[r2SCAN meta-GGA] ordered Ta₀.₂₅Nb₀.₇₅NO (#1): static dielectric constant = 28.7
[r2SCAN meta-GGA] MgIr2O6 (P42/mnm), (110) surface, ending in 2 O over O: E_vac − E_F = 6.16 eV
[r2SCAN+U] LaMn3Ti4O12 (Im-3): plasma frequency ω_p = 1.63 eV, r.m.s. Fermi speed = 2.77 ×10⁵ m/s, ρλ = 52.2 ×10⁻¹⁶ Ω m², spin polarization of the current = 100 %
[B1WC] MgCdO2 (R3m), +3.6% biaxial strain in the (0001) plane: calculated energy band gap = 2.00 eV